Computed values

CoGa/GaN(0001); r²SCAN; interface energy 1.04 J/m²
Pt5SSe8Te in No. 156, neutral platinum vacancy (VPt) (site 5 of 5), 45-atom simulation cell; rev-vdW-DF2; density of states within about 0.4 eV of the Fermi level 0.302 states/eV per atom